{"compound": "cubic ZrO2", "space_group": "Fm-3m", "method": "r2SCAN", "volume of the conventional unit cell (12 atoms) [Å³]": 131.9}
{"compound": "CdGeO3 perovskite", "method": "MACE-MPA-0 (machine-learned potential)", "volume of the conventional unit cell (Z = 4) [Å³]": 215.0}
{"compound": "HfTiSi4", "space_group": "F222, #22", "method": "MACE-MPA-0 (machine-learned potential)", "volume of the conventional unit cell [Å³]": 363.7, "number of formula units Z": 4}
{"compound": "Na2ZnGeO4", "space_group": "Pc, #7", "method": "r2SCANh", "volume of the conventional unit cell (16 atoms) [Å³]": 210.2}
{"compound": "NbMoSSe3", "space_group": "P3m1", "method": "GFN1-xTB (tight binding)", "volume of the conventional unit cell (Z = 1) [Å³]": 109.4, "volume per atom [Å³]": 18.23}
{"compound": "Sc2C3N6", "space_group": "R-3c, #167", "method": "PBEsol", "volume of the conventional unit cell (hexagonal axes, 66 atoms) [Å³]": 885.2, "volume per atom [Å³]": 13.41}
{"compound": "Sc4TaN5", "space_group": "Immm", "method": "r2SCAN", "volume of the conventional unit cell [Å³]": 221.4, "number of atoms in the cell": 20}
{"compound": "LuFe2O4", "space_group": "R-3m", "method": "r2SCAN+D3", "remark": "D3 may have made this false", "volume of the conventional unit cell (hexagonal axes) [Å³]": 250.9, "number of atoms in the cell": 21}
{"compound": "Heusler ScNi2Sn", "space_group": "Fm-3m, #225", "method": "r2SCAN+rVV10", "volume of the conventional unit cell (16 atoms) [Å³]": 237.0, "volume per atom [Å³]": 14.81}
{"compound": "ThRu2GeP", "space_group": "I4mm", "method": "r2SCAN", "volume of the conventional unit cell [Å³]": 173.6, "number of atoms in the cell": 10}
{"compound": "CoCuAl", "space_group": "F-43m, #216", "method": "PBE", "volume of the conventional unit cell (Z = 4) [Å³]": 169.8}
{"compound": "LiGa2VN4", "space_group": "I-42m, #121", "method": "PBEsol", "volume of the conventional unit cell (16 atoms) [Å³]": 177.1}
{"compound": "Mn4CoP", "space_group": "P4/mcc, #124", "method": "MACE-MPA-0 (machine-learned potential)", "volume of the conventional unit cell [Å³]": 132.9, "number of atoms in the cell": 12}
{"compound": "KLiNb2O6", "space_group": "R3", "method": "PBEsol", "volume of the conventional unit cell (hexagonal axes, 30 atoms) [Å³]": 372.0}
{"compound": "TiMnRuIr", "space_group": "F-43m, #216", "method": "r2SCAN+rVV10", "volume of the conventional unit cell (16 atoms) [Å³]": 225.6}
{"compound": "PdPt3Bi4", "space_group": "P-3m1, #164", "method": "PBEsol", "volume of the conventional unit cell [Å³]": 179.9, "number of formula units Z": 1, "volume per atom [Å³]": 22.49}
{"compound": "Na5Pu3O12", "space_group": "P-62m, #189", "method": "r2SCAN+U", "volume of the conventional unit cell [Å³]": 273.8, "number of formula units Z": 1}
{"compound": "Na2Cu2SeTe", "space_group": "P-6m2, #187", "method": "WC", "volume of the conventional unit cell [Å³]": 130.5, "number of atoms in the cell": 6}
{"compound": "Cs3Bi", "space_group": "P63/mmc", "method": "PBEsol", "volume of the conventional unit cell (Z = 2) [Å³]": 445.4}
{"compound": "h-BN", "method": "rVV10", "volume of the conventional unit cell [Å³]": 36.43, "number of formula units Z": 2}
{"compound": "CuNi(SO4)2", "space_group": "P21/c, #14", "method": "r2SCAN+U", "volume of the conventional unit cell [Å³]": 270.2, "number of atoms in the cell": 24}
{"compound": "CaZrIr", "space_group": "P4/nmm, #129", "method": "SOGGA11", "volume of the conventional unit cell [Å³]": 154.0, "number of atoms in the cell": 6}
{"compound": "CoSBr", "space_group": "C2/m", "method": "rev-vdW-DF2", "volume of the conventional unit cell (Z = 4) [Å³]": 228.7, "volume per atom [Å³]": 19.06}
{"compound": "As2Se3", "space_group": "P21/c, #14", "method": "PBE+D3", "volume of the conventional unit cell (20 atoms) [Å³]": 523.6}
{"compound": "HfZrTa4Mo2C6", "space_group": "Pm, #6", "method": "PET-OMat-S (machine-learned potential)", "volume of the conventional unit cell (14 atoms) [Å³]": 175.3, "volume per atom [Å³]": 12.52}
{"compound": "LiTaO3", "space_group": "R-3c, #167", "method": "AM05", "volume of the conventional unit cell (hexagonal axes) [Å³]": 320.6, "number of formula units Z": 6}
{"compound": "NbSiC2", "space_group": "P63mc", "method": "PBE", "volume of the conventional unit cell (8 atoms) [Å³]": 99.46}
{"compound": "Pb5Zr2Ti3O15", "space_group": "Pmm2, #25", "method": "r2SCAN", "volume of the conventional unit cell (25 atoms) [Å³]": 342.8, "volume per atom [Å³]": 13.71}
{"compound": "Ba2SiTeSe3", "space_group": "P21/m", "method": "PBEsol", "volume of the conventional unit cell [Å³]": 430.8, "number of atoms in the cell": 14}
{"compound": "Zr4CoPd", "space_group": "P4/mcc, #124", "method": "PET-OMat-S (machine-learned potential)", "volume of the conventional unit cell (12 atoms) [Å³]": 232.7}
{"compound": "Ti4Be2C5", "space_group": "R-3m, #166", "method": "r2SCAN", "volume of the conventional unit cell (hexagonal axes) [Å³]": 311.8, "number of formula units Z": 3, "volume per atom [Å³]": 9.450}
{"compound": "Al5InPAs5", "space_group": "Pm, #6", "method": "PBEsol", "volume of the conventional unit cell (Z = 1) [Å³]": 279.4, "volume per atom [Å³]": 23.28}